DFT results

| Formula | Space group | Theory | Remark | Net moment [μB/formula unit] |
|---|---|---|---|---|
| Na<sub>3</sub>CrF<sub>6</sub> | R-3 | HSE06 | the magnetic order is undecided | 3.0 |
| Ba<sub>3</sub>Mn<sub>2</sub>O<sub>5</sub> | Immm | r2SCAN | not the ground state | 6.86 |